DFT results

Within r2SCAN+SOC, WC-type ZrTe (uniaxial strain ∥ [0001]: +2.4%, transverse dimensions constant) is found to have an elastic strain energy of 8.125 meV/atom and a longitudinal stress in uniaxial tension (+) or compression (−) of 4.409 GPa.

TaNbC<sub>2</sub> [P4/mmm, no. 123] was studied in DFT-r2SCAN, where its formation energy from the elements equals -0.71 eV atom⁻¹.

Ga3BP4 [P-43m] was studied in DFT-PBEsol, where its directional harmonic mean hole mass ⟨1/m<sub>h</sub>*⟩⁻¹ equals 0.326 mₑ, its Voigt–Reuss–Hill shear modulus equals 64.74 GPa, its VRH-averaged elastic modulus E equals 159.6 GPa, its highest phonon frequency at q = 0 for the cell used in the calculation equals 588.4 cm⁻¹, its excess enthalpy over a mechanical mixture of F-43m BP and F-43m GaP equals 131.6 meV/atom and its Poisson's ratio (Voigt–Reuss–Hill average) equals 0.233.

Li2BaAg2Bi2 [R-3m] was studied in r2SCAN+rVV10, where its V/N equals 25.3 Å3/atom.

WSSe [P-3m1, no. 164] was studied in GFN1-xTB (tight binding), where its directional harmonic mean hole mass ⟨1/m<sub>h</sub>*⟩⁻¹ equals 0.752 mₑ.

Within PET-OMat, quasi-harmonic to first order (on a structure that the potential relaxed and DFT didn't), Li2CoSiO4 [Pc] is found to have a mean linear thermal expansivity at room temperature calculated with a machine-learned force field (MLFF) of 15.0 10⁻⁶/K, an average linear CTE (300–1000 K, MLIP) of 18.3 10⁻⁶/K and a MLIP-predicted mode-averaged Gruneisen parameter at room temperature of 1.34.

Within r2SCAN+U, CuCoF<sub>6</sub> [I4/m, no. 87] is found to have a calculated density of 3.86 g/cm^3 and an E<sub>compound</sub> − E<sub>competing</sub> phases of 18 meV/atom.

Within DFT-PBEsol, Nb<sub>2</sub>CN [Pnnm, no. 58] (remark: doubtful: it includes the strain energy of another functional's geometry) is found to have an excess enthalpy over a mechanical mixture of P63/mmc NbN and P63/mmc NbC of -17.68 meV/atom.

A neutral Ru vacancy in RuGa3 [P42/mnm] (32-atom cell) was studied in DFT (LDA), where its calculated energy gap between occupied and unoccupied states equals 0.000 eV.

Cu<sub>3</sub>BI<sub>6</sub> [C2, no. 5] (nonmagnetic calculation) was studied in HSE06+D3, where its calculated direct gap E<sub>g</sub>^dir equals 2.69 eV and its calculated density equals 5.68 g/cm^3.

BaPbSe2 [P4/mmm] was studied in DFT-HSE06 (remark: doubtful: it includes the strain energy of another functional's geometry), where its excess enthalpy over a mechanical mixture of Fm-3m BaSe and Fm-3m PbSe equals 47.86 meV/atom.

K<sub>3</sub>AgBr<sub>4</sub> [R3m, no. 160] was studied in r2SCAN+rVV10, where its V/N equals 34.0 Å3/atom.

Within an optimally tuned hybrid (PBE-based), Ca<sub>2</sub>NCl [R-3m, no. 166] is found to have a calculated lowest direct band gap minus fundamental band gap from the optimally tuned hybrid of 0.00 eV, a tuned short-range Fock exchange fraction α of 18.1 % and a Wannier spread Ω of the orbital used for tuning of 2.15 Å².

Within DFT-r2SCAN, CdSeO<sub>3</sub> [P2<sub>1</sub>3, no. 198] is found to have a magnetic moment of 0.00 μ_B/atom.

Within a learned potential, at 300 K with vibrations, on a structure that the potential relaxed and DFT didn't, Pd2TbP2 [No. 139] is found to have a vibrationally corrected equilibrium volume at room temperature (machine learning interatomic potential) of 16.37 Å3/atom.

BiNbO4 [Cmc21] was studied in DFT-HSE06, where its calculated energy gap equals 3.55 eV. In experiments on BiNbO4 (phase not stated), the band gap is 2.6 eV.

Within DFT-r2SCAN, half-Heusler MnRhSb (remark: the magnetic order is undecided) is found to have a spontaneous magnetization of 0.76 T, a magnitude of the spin polarisation P at the Fermi energy of 5 % and an energy gain of the FM state over the most stable alternative spin configuration of 3 meV per magnetic atom. In experiments on it, the saturation moment per atom is 1.21 μB (C1_b half-Heusler).

Fe<sub>3</sub>CrO<sub>6</sub> [C2, no. 5] was studied in r2SCAN+U, where its formation energy from the elements equals -1.78 eV atom⁻¹.

VMo<sub>2</sub>P<sub>3</sub> [P6<sub>3</sub>/mmc, no. 194] was studied in DFT-r2SCAN, where its V/N equals 14.0 Å3/atom.

Within DFT-HSE06, ZnGa<sub>2</sub>Te<sub>4</sub> [I-42m, no. 121] is found to have a calculated energy gap of 1.29 eV. Measurements on ZnGa2Te4 (defect chalcopyrite, I-4) find a band gap of 1.35 eV (298 K).

A neutral vacancy on the gallium sublattice in InGaMgO<sub>4</sub> [R3m, no. 160] (28-site supercell, all Δμ = 0 relative to the elemental phases) was studied in MACE-MPA-0 (machine-learned potential), where its defect formation energy equals 8.28 eV.

Mo4SSeTe6 [Pm] was studied in rev-vdW-DF2, where its lattice parameter a equals 5.978 angstrom, its unit-cell edge length b equals 3.457 angstrom, its c-axis length equals 13.87 angstrom, its calculated density equals 7.305 g/cm^3, its ⟨d<sub>NN</sub>⟩ equals 2.605 angstrom and its β angle of the conventional unit cell equals 90.03 deg.

An ultrathin sheet of GeBiSbTe4 [R3m] (N = 2 layers) was studied in DFT (LDA), where its energy of cleavage equals 0.28 J/m2.

Mg<sub>2</sub>SnO<sub>4</sub> [Pbam, no. 55] was studied in DFT-r2SCAN, where its calculated density equals 4.95 g/cm^3 and its E<sub>coh</sub> equals 5.05 eV atom⁻¹. As measured, Mg2SnO4 (Fd-3m) has a density of 4.74 g/cm³.

Within rev-vdW-DF2, a 2D sheet of MnFeP<sub>2</sub>S<sub>6</sub> [C2, no. 5] (1-layer-thick film) is found to have an energy of cleavage of 0.32 J/m2.

Within PBEsol+DMFT at 600 K, Cs<sub>2</sub>Ag<sub>2</sub>CrS<sub>4</sub> [P4<sub>2</sub>/mcm, no. 132] is found to have a magnetic-ion contribution to the states at the poorer edge of that gap of 48 %.

Within PBE+D3(BJ), MgZnO<sub>2</sub> [P4/mmm, no. 123] (applied [001]–[100] shear of +3%) (remark: doubtful) is found to have a directional harmonic mean hole mass ⟨1/m<sub>h</sub>*⟩⁻¹ of 0.758 mₑ.

MoCoOs2 [Cmcm] was studied in DFT-r2SCAN, where its calculated density equals 16.63 g/cm^3, its E<sub>compound</sub> − E<sub>competing</sub> phases equals 35 meV/atom, its E<sub>coh</sub> equals 6.65 eV atom⁻¹ and its D(E<sub>F</sub>) equals 0.48 per eV per atom.

Within DFT-r2SCAN, NaAuGa [P-62m] is found to have a V/N of 19.6 Å3/atom.

Within DFT-r2SCAN, MgMn<sub>2</sub>Sb<sub>2</sub> [P-3m1, no. 164] is found to have a V/N of 24.1 Å3/atom.

LuAlCO [R-3m] was studied in DFT-r2SCAN, where its calculated density equals 7.52 g/cm^3, its E<sub>compound</sub> − E<sub>competing</sub> phases equals 0 meV/atom and its E<sub>coh</sub> equals 6.48 eV atom⁻¹.

RbSnF3 [P21/m] was studied in DFT-r2SCAN, where its magnetic moment equals 0.00 μ_B/atom.